Calculated properties

TlErS2 in R-3m / r2SCAN+rVV10 shifted to the HSE06 gap / long-wavelength index of refraction 2.60 / ε∞ 6.75 / 589 nm refractive index 2.78 / double refraction at long wavelengths 0.093 / birefringence Δn at 589 nm 0.117 / direct optical absorption onset E_onset at 1 μm⁻¹ 3.27 eV
TlMnPuSe3 in Cmcm / r2SCAN+rVV10 shifted to the HSE06 gap / long-wavelength index of refraction 2.51 / ε∞ 6.31 / 589 nm refractive index 2.68 / double refraction at long wavelengths 0.153 / birefringence Δn at 589 nm 0.194 / direct optical absorption onset E_onset at 1 μm⁻¹ 2.52 eV
TlAg2CrF8 in P2/m / r2SCAN+U shifted to the HSE06 gap / long-wavelength index of refraction 1.75 / ε∞ 3.06 / 589 nm refractive index 1.88 / double refraction at long wavelengths 0.212 / birefringence Δn at 589 nm 0.342 / direct optical absorption onset E_onset at 1 μm⁻¹ 2.36 eV
Pb2Cu(OH)4Cl2 in P4mm / r2SCAN+rVV10 shifted to the HSE06 gap / long-wavelength index of refraction 1.86 / ε∞ 3.46 / 589 nm refractive index 1.89 / double refraction at long wavelengths 0.064 / birefringence Δn at 589 nm 0.074 / Abbe number 37 [experiment: refractive index = 1.98 (diaboleite, single crystal)]
CeInSn2Br8 in P2/m / r2SCAN+U shifted to the HSE06 gap / long-wavelength index of refraction 2.03 / ε∞ 4.10 / 589 nm refractive index 2.11 / double refraction at long wavelengths 0.033 / birefringence Δn at 589 nm 0.026 / direct optical absorption onset E_onset at 1 μm⁻¹ 3.77 eV
KCuTe in P-6m2 / r2SCAN+rVV10 shifted to the HSE06 gap / long-wavelength index of refraction 2.47 / ε∞ 6.12 / 589 nm refractive index 2.81 / double refraction at long wavelengths 0.580 / birefringence Δn at 589 nm 0.914 / direct optical absorption onset E_onset at 1 μm⁻¹ 1.78 eV
C2PCl9 in R-3m / r2SCAN+rVV10 shifted to the HSE06 gap / long-wavelength index of refraction 1.87 / ε∞ 3.48 / 589 nm refractive index 1.90 / double refraction at long wavelengths 0.115 / birefringence Δn at 589 nm 0.118 / Abbe number 35
C10H8N2O4S in P-1 / r2SCAN+rVV10 shifted to the HSE06 gap / long-wavelength index of refraction 1.86 / ε∞ 3.46 / 589 nm refractive index 1.95 / double refraction at long wavelengths 0.547 / birefringence Δn at 589 nm 0.678 / Abbe number 11
C14H15NO5S in Cc / r2SCAN+rVV10 shifted to the HSE06 gap / long-wavelength index of refraction 1.79 / ε∞ 3.19 / 589 nm refractive index 1.85 / double refraction at long wavelengths 0.401 / birefringence Δn at 589 nm 0.504 / Abbe number 14
Sr6Bi2P in P2_1/c / r2SCAN+rVV10 shifted to the HSE06 gap / long-wavelength index of refraction 4.24 / ε∞ 18.0 / 589 nm refractive index 3.31
TiV3O8 in P1 / r2SCAN+U shifted to the HSE06 gap / long-wavelength index of refraction 2.36 / ε∞ 5.57 / 589 nm refractive index 2.62 / double refraction at long wavelengths 0.154 / birefringence Δn at 589 nm 0.198 / direct optical absorption onset E_onset at 1 μm⁻¹ 2.35 eV
Na3NiH5 in Cmcm / r2SCAN shifted to the HSE06 gap / long-wavelength index of refraction 2.08 / ε∞ 4.32 / 589 nm refractive index 2.52 / double refraction at long wavelengths 0.194 / birefringence Δn at 589 nm 0.830 / direct optical absorption onset E_onset at 1 μm⁻¹ 2.12 eV
Sr2InSbS5 in Cmc2_1 / r2SCAN+rVV10 shifted to the HSE06 gap / long-wavelength index of refraction 2.65 / ε∞ 7.03 / 589 nm refractive index 2.93 / double refraction at long wavelengths 0.190 / birefringence Δn at 589 nm 0.300 / direct optical absorption onset E_onset at 1 μm⁻¹ 2.43 eV
Ca2FeMoO6 in C2/m / r2SCAN+U shifted to the HSE06 gap / long-wavelength index of refraction 2.61 / ε∞ 6.79 / 589 nm refractive index 1.98 / double refraction at long wavelengths 0.381 / birefringence Δn at 589 nm 1.028 / direct optical absorption onset E_onset at 1 μm⁻¹ 1.18 eV
Na2BCl5 in Cm / r2SCAN+rVV10 shifted to the HSE06 gap / long-wavelength index of refraction 1.58 / ε∞ 2.51 / 589 nm refractive index 1.60 / double refraction at long wavelengths 0.090 / birefringence Δn at 589 nm 0.097 / Abbe number 43
CuTi2O2(PO4)2 in P21/c / r2SCAN shifted to the HSE06 gap / long-wavelength index of refraction 1.87 / ε∞ 3.50 / 589 nm refractive index 1.90 / double refraction at long wavelengths 0.174 / birefringence Δn at 589 nm 0.191 / Abbe number 37
C18H21N in P-1 / r2SCAN+rVV10 shifted to the HSE06 gap / long-wavelength index of refraction 1.71 / ε∞ 2.92 / 589 nm refractive index 1.74 / double refraction at long wavelengths 0.114 / birefringence Δn at 589 nm 0.130 / Abbe number 37
Ba2CaGaTe5 in Cmc2_1 / r2SCAN+rVV10 shifted to the HSE06 gap / long-wavelength index of refraction 3.16 / ε∞ 9.98 / 589 nm refractive index 2.35 / double refraction at long wavelengths 0.507 / birefringence Δn at 589 nm 0.731 / direct optical absorption onset E_onset at 1 μm⁻¹ 0.81 eV
Pd2HfF8 in C2/m / r2SCAN shifted to the HSE06 gap / long-wavelength index of refraction 1.70 / ε∞ 2.89 / 589 nm refractive index 1.75 / double refraction at long wavelengths 0.203 / birefringence Δn at 589 nm 0.268 / Abbe number 19
antifluorite Rb2Se in Fm-3m / r2SCAN+rVV10 shifted to the HSE06 gap / long-wavelength index of refraction 1.82 / ε∞ 3.30 / 589 nm refractive index 1.91 / Abbe number 10 / direct optical absorption onset E_onset at 1 μm⁻¹ 3.07 eV / calculated absorption onset relative to the band gap 0.35 eV
AgC2N3 in P3_121 / r2SCAN+rVV10 shifted to the HSE06 gap / long-wavelength index of refraction 2.00 / ε∞ 3.99 / 589 nm refractive index 2.06 / double refraction at long wavelengths 0.655 / birefringence Δn at 589 nm 0.717 / Abbe number 24
Cs3KAg2F9 in P-3m1 / r2SCAN shifted to the HSE06 gap / long-wavelength index of refraction 2.52 / ε∞ 6.35 / 589 nm refractive index 2.34 / double refraction at long wavelengths 0.835 / birefringence Δn at 589 nm 3.501 / direct optical absorption onset E_onset at 1 μm⁻¹ 1.10 eV
ZnW2O6 in Cc / r2SCAN+U shifted to the HSE06 gap / long-wavelength index of refraction 2.76 / ε∞ 7.60 / 589 nm refractive index 2.55 / double refraction at long wavelengths 0.289 / birefringence Δn at 589 nm 0.763 / direct optical absorption onset E_onset at 1 μm⁻¹ 0.80 eV
La2MnO5 in P2_1/c / r2SCAN+U shifted to the HSE06 gap / long-wavelength index of refraction 2.33 / ε∞ 5.44 / 589 nm refractive index 2.45 / double refraction at long wavelengths 0.047 / birefringence Δn at 589 nm 0.072 / Abbe number 13
AgVO3 in R-3 / r2SCAN shifted to the HSE06 gap / long-wavelength index of refraction 2.61 / ε∞ 6.83 / 589 nm refractive index 2.88 / double refraction at long wavelengths 0.210 / birefringence Δn at 589 nm 0.269 / Abbe number 6.2
Bi4In9Ga3S24 in Pm / r2SCAN shifted to the HSE06 gap + spin-orbit coupling / long-wavelength index of refraction 2.74 / ε∞ 7.50 / 589 nm refractive index 3.04 / double refraction at long wavelengths 0.094 / birefringence Δn at 589 nm 0.146 / direct optical absorption onset E_onset at 1 μm⁻¹ 2.47 eV
high-temperature Ba3Y(BO3)3 / r2SCAN shifted to the HSE06 gap / long-wavelength index of refraction 1.75 / ε∞ 3.08 / 589 nm refractive index 1.77 / double refraction at long wavelengths 0.008 / birefringence Δn at 589 nm 0.008 / Abbe number 57
AgAlSnS4 in I-4 / r2SCAN shifted to the HSE06 gap / long-wavelength index of refraction 2.35 / ε∞ 5.54 / 589 nm refractive index 2.51 / double refraction at long wavelengths 0.038 / birefringence Δn at 589 nm 0.047 / Abbe number 9.4
C22H22CoN8O6S2 in P-1 / r2SCAN+rVV10 shifted to the HSE06 gap / long-wavelength index of refraction 1.68 / ε∞ 2.84 / 589 nm refractive index 1.71 / double refraction at long wavelengths 0.107 / birefringence Δn at 589 nm 0.121 / Abbe number 35